Calculated properties

Crystal; Symmetry; Method; Remark; Result
Mn2Fe2OsF15; R-3c, no. 167; r2SCAN+U; -; magnetic moment 0.00 μB per formula unit
ZrOs; Pm-3m, no. 221; r2SCAN; -; magnetic moment 0.00 μB per formula unit
ZrBi2; I4/mmm, no. 139; r2SCAN+rVV10; -; magnetic moment per formula unit 0.00 μB
MnNbSe4; P-6m2, no. 187; PBE; another spin order may be lower; magnetic moment per formula unit 2.78 μB
C15 Laves phase CeIr2; -; MS2; -; total spin moment 0.00 μB per formula unit
ZrTi2N4; C2/c, no. 15; r2SCAN; -; total spin moment 0.00 μB/formula unit
AuAlS2; P63/mmc, no. 194; r2SCAN; -; total magnetic moment 0.00 μB/formula unit
cubic perovskite strontium ferrate(IV); Pm-3m, no. 221; r2SCAN+U; -; M_tot per f.u. 4.0 Bohr magnetons
NiMn2F6; P-31m, no. 162; r2SCAN; -; net magnetic moment 8.00 μB/formula unit
TiBO3 (titanium borate); C2/c, no. 15; r2SCAN+U; the magnetic order is undecided; total magnetic moment 1.0 μB per formula unit
PrScGe; I4/mmm, no. 139; r2SCAN; 4f moments left out; total magnetic moment 1.00 μB per formula unit
Rb2PbSe2; P21/c, no. 14; r2SCAN+rVV10; -; net magnetic moment 0.00 μB/formula unit
MnCoAl; P4/nmm, no. 129; PBEsol+SOC; another spin order may be lower; magnetic moment 1.52 μB per formula unit
TaGa2Ge2; C2, no. 5; r2SCAN; -; net magnetic moment 0.00 μB/formula unit
Sr3Ga2As4; C2/c, no. 15; r2SCAN; -; total spin moment 0.00 μB/formula unit
CsLiCrO4; F-43m; r2SCAN; -; magnetic moment 0.00 μB per formula unit
HfPN; P4/nmm, no. 129; PBEsol; -; total spin moment per formula unit 0.00 μB
KAg2PS4; I-42m; r2SCAN+rVV10; -; total spin moment 0.00 μB per formula unit
TaNi14Al; P4/mmm, no. 123; r2SCAN; -; M_tot per f.u. 6.47 Bohr magnetons
Cs3AuPb4; Pmmn, no. 59; r2SCAN; -; total spin moment 0.00 μB/formula unit
half-Heusler ZrCoBi; -; r2SCAN+rVV10; -; total spin moment 0.00 μB/formula unit
W8Mo2Fe; C2/m; r2SCAN; -; net moment 0.00 μB/formula unit
RbPtUTe3; Cmcm, no. 63; r2SCAN+rVV10; -; net magnetic moment 0.00 μB per formula unit
Cu2Sb-type manganese aluminum germanide; -; r2SCAN; -; net magnetic moment 2.39 μB per formula unit
PbCr5S8; C2/m; r2SCAN; -; net moment per formula unit 0.00 μB
Sr3SnN3; R-3; r2SCAN; -; net moment per formula unit 0.00 μB
KVN2; I-42d, no. 122; r2SCAN; -; net magnetic moment 0.00 μB per formula unit
CoCd2; Fddd; PBEsol; another spin order may be lower; total magnetic moment per formula unit 1.08 μB
TiNb2Au9; P-3m1; rVV10; doubtful: a missing or small moment may come from starting with too little spin, or none; net magnetic moment 0.00 μB per formula unit
CrSO6; P4/mmm, no. 123; HSE06; another spin order may be lower; total magnetic moment per formula unit 2.08 μB
L10 PtFe; P4/mmm; r2SCAN+rVV10; -; magnetic moment per formula unit 3.53 μB
KHg3NiF9; P-6c2, no. 188; r2SCAN; another spin order may be lower; total magnetic moment 2.00 μB per formula unit